Simulation summary

Fe$_2$CoMn (P2/m) / PET-OMat-S (machine-learned potential) / volume of the unit cell: 45.31 Å³ / number of atoms in the cell: 4 / volume per atom: 11.33 Å³
BaSrTi$_2$O$_6$ (Amm2) / MACE-MPA-0 (machine-learned potential) / volume of the unit cell (20 atoms): 258.6 Å³ / volume per atom: 12.93 Å³
Li$_4$MgSeS$_2$ (R$\bar{3}$m) / DFT-HSE06 / volume of the conventional unit cell (hexagonal axes): 394.8 Å³ / number of formula units Z: 3
MoZn3 (P4/mmm) / r2SCAN+SOC / unit cell volume (4 atoms): 57.17 Å³ / volume per atom: 14.29 Å³
Al$_4$GaN$_5$ (R3m) / DFT (LDA) / volume of the conventional unit cell (hexagonal axes): 312.7 Å³ / number of atoms in the cell: 30 / volume per atom: 10.42 Å³
Ag$_3$BiS$_4$ (I$\bar{4}$2m) / DFT-HSE06 / cell volume V: 405.4 Å³ / number of formula units Z: 2 / volume per atom: 25.34 Å³
double perovskite Ba$_2$ZnMoO$_6$ / MACE-MPA-0 (machine-learned potential) / unit cell volume (40 atoms): 557.2 Å³
MgHg$_3$Se$_4$ (P$\bar{4}$3m) / r2SCAN+rVV10 / cell volume V: 225.8 Å³ / number of atoms in the cell: 8
In$_2$GaAl$_2$N$_5$ (R3m) / DFT (LDA) / conventional cell volume (hexagonal axes, 30 atoms): 370.9 Å³
C$_6$At$_6$ (P2$_1$/c) / HSE06+D3(BJ) / volume of the unit cell: 604.7 Å³ / number of atoms in the cell: 24
Au$_2$Ga$_5$ (C2/c) / DFT-PBEsol / unit cell volume: 488.5 Å³ / number of formula units Z: 4
MgF2 (Pa-3) / DFT-PBE / unit cell volume (12 atoms): 125.8 Å³
AsP$_2$ (Cmc2$_1$) / DFT-r2SCAN / unit cell volume: 597.4 Å³ / number of atoms in the cell: 24
KRbO$_8$I$_2$ (R$\bar{3}$m) / DFT-PBEsol / unit cell volume (hexagonal axes): 757.3 Å³ / number of atoms in the cell: 36 / volume per atom: 21.04 Å³
In$_2$GaAs$_3$ (I$\bar{4}$m2) / DFT-PBE / unit cell volume: 331.5 Å³ / number of formula units Z: 2
Cu$_2$HgSiSe$_2$S$_2$ (Fmm2) / DFT-r2SCAN / unit cell volume (Z = 4): 666.8 Å³
BaPdGa (P2$_1$3) / DFT-PBEsol / unit cell volume (12 atoms): 316.8 Å³
Sb2TeSe2 (Pnma) / r2SCAN+rVV10 / unit cell volume (Z = 4): 629.6 Å³
Ru4FeGa5 (P4/mmm) / DFT-PBEsol / unit cell volume (10 atoms): 130.8 Å³ / volume per atom: 13.08 Å³
Ac$_2$SiF$_2$ (P$\bar{3}$m1) / r2SCAN+rVV10 / unit cell volume (5 atoms): 124.0 Å³
K2NaGaP2 (Ibam) / DFT-HSE06 / unit cell volume: 613.2 Å³ / number of formula units Z: 4
SrInVF6 (P312) / DFT-r2SCAN / unit cell volume (Z = 1): 164.9 Å³
YLuZnIn (I$\bar{4}$m2) / DFT-PBEsol / unit cell volume: 183.9 Å³ / number of formula units Z: 2
CdGa2SiO6 (P-6m2) / SevenNet-l3i5 (machine-learned potential) / volume of the conventional unit cell: 123.6 Å³ / number of atoms in the cell: 10 / volume per atom: 12.36 Å³